Computed values

Compound  Space group  Method  Result
Tc2O2F3  C2/c  DFT (r2SCAN)  unit cell volume (Z = 4) 324.0 Å³
Zn3P2S8  P-4n2  DFT-PBEsol  unit cell volume (Z = 2) 539.8 Å³
Sb2SSeTe  P21/m  DFT-PBEsol  unit cell volume (Z = 2) 278.9 Å³; volume per atom 27.89 Å³
Sc4Co3  R-3m  SOGGA11  unit cell volume (hexagonal axes) 382.0 Å³; number of formula units Z 3; volume per atom 18.19 Å³
Ti2IrRh5  I4/mmm  DFT (r2SCAN)  unit cell volume (Z = 2) 224.8 Å³
In2AlGa3N6  P1  SevenNet-0 (machine-learned potential)  unit cell volume 153.4 Å³; number of formula units Z 1; volume per atom 12.78 Å³
TiHf3B4  Pmm2  r²SCAN+SOC  unit cell volume 98.63 Å³; number of formula units Z 1
AlGa3S2Se4  Cm  DFT-PBEsol  unit cell volume 541.5 Å³; number of formula units Z 2
Al2BAs3  P3m1  DFT-PBEsol  unit cell volume (Z = 1) 118.9 Å³
PtGe  I-4m2  PET-OMAD-S (machine-learned potential)  unit cell volume 66.60 Å³; number of atoms in the cell 4
In3Sn2GeSb3  R3  hybrid DFT (HSE06)  unit cell volume (hexagonal axes, 27 atoms) 764.2 Å³
orthorhombic GdMnO3  -  PBE+D3  unit cell volume 228.2 Å³; number of formula units Z 4; volume per atom 11.41 Å³
ThTe  P-6m2  DFT-PBE  unit cell volume 63.16 Å³; number of formula units Z 1
Zr3Bi2Sb  Cmcm  DFT-PBEsol  unit cell volume 573.9 Å³; number of formula units Z 4
Y3Sc2GaN6  P4/mmm  DFT (r2SCAN)  unit cell volume (Z = 1) 155.3 Å³; volume per atom 12.94 Å³
Cu3Cl4  P21/c  DFT (r2SCAN)  unit cell volume (Z = 2) 298.9 Å³